DFT (PBEsol) run on intermetallic IrPtAg2Cu6 (Pm) finished: cell volume = 132.2 Å³, number of atoms in the cell = 10
SevenNet-l3i5 (machine-learned potential) run on K2AgF4 (potassium silver fluoride) (C2/m) finished: cell volume (Z = 2) = 249.9 Å³, volume per atom = 17.85 Å³
r2SCAN meta-GGA run on intermetallic ZrRhPdAu (Pmmm) finished: cell volume (4 atoms) = 65.12 Å³
PET-OMat-S (machine-learned potential) run on TiNbC2 (P4/mmm) finished: cell volume (Z = 1) = 43.43 Å³, volume per atom = 10.86 Å³
TM run on In3Ga (Pm-3m) finished: cell volume = 91.48 Å³, number of formula units Z = 1
r2SCAN meta-GGA run on CaPtTeO6 (P312) finished: cell volume (Z = 1) = 117.6 Å³
r2SCAN meta-GGA run on ordered Pt3In0.5Al0.5 (P4/mmm) finished: cell volume = 123.6 Å³, number of atoms in the cell = 8
PET-OMAD-S (machine-learned potential) run on HgCd4Se5 (mercury cadmium selenide) (I-4) finished: cell volume = 565.4 Å³, number of formula units Z = 2
r2SCAN meta-GGA run on YGa2BO6 (C2/c) finished: cell volume = 456.8 Å³, number of atoms in the cell = 40
MACE-MPA-0+D3(BJ) (machine-learned potential) run on Sr2ScNbO6 (strontium scandium niobium oxide) (I4/m) finished: cell volume (Z = 2) = 265.9 Å³
HSE12 run on intermetallic Ca2Sn3Al (Cm) finished: cell volume (Z = 2) = 322.5 Å³, volume per atom = 26.88 Å³
rev-vdW-DF2 run on rutile WO2 (P42/mnm) finished: cell volume (6 atoms) = 66.21 Å³
HSE06 hybrid DFT run on MgSnN2 (magnesium tin nitride) (Pmc21) finished: cell volume (Z = 2) = 110.2 Å³
DFT (PBE) run on CsGe3P3 (Pmc21) finished: cell volume (14 atoms) = 412.0 Å³
DFT (PBEsol) run on intermetallic Nb4Ni3Pt (Fmm2) finished: cell volume = 461.1 Å³, number of formula units Z = 4
DFT-LDA run on Mg4N2BrI (R-3m) finished: cell volume (hexagonal axes) = 386.2 Å³, number of formula units Z = 3, volume per atom = 16.09 Å³